Computed values

Hg4CdZnS2Se4 in Cm by PBEsol+D3(BJ) (remark: doubtful: it includes the strain energy of another functional's geometry) => energy of formation -0.32 eV/atom
Sc5Sb3S in P63/mcm by MS0 (remark: doubtful: it includes the strain energy of another functional's geometry) => energy of formation -1.21 eV/atom
Na2FeAsO7C in P21/m by r2SCAN+U => energy of formation -1.79 eV/atom
NbAuGa in P-6m2 by OFR2 => energy of formation -0.21 eV/atom
Sc3RhC4 in C2/m by DFT-r2SCAN => energy of formation -0.62 eV/atom
Mg2WFe in P4/nmm by DFT-r2SCAN => energy of formation 0.07 eV/atom
Cs4NaPbNS3 in P-1 by DFT-r2SCAN => energy of formation -0.99 eV/atom
PtMnSe4 in C2/m, atomically thin sheet, thickness 1 layer by DFT-r2SCAN (remark: not the ground state; doubtful: it includes the strain energy of another functional's geometry) => energy of formation -0.53 eV/atom
Zr7PdO16 in P1 by DFT-r2SCAN => energy of formation -3.27 eV/atom
TbRb2SbTe4 in P2/m by r2SCAN+rVV10 => energy of formation -1.13 eV/atom
AuAgTe2 in C2/m by vdW-DF3-opt1 => energy of formation -0.02 eV/atom
V3Cr3Sn2 in R-3, 2 + 2 superlattice by DFT-HSE06 => energy of formation 0.43 eV/atom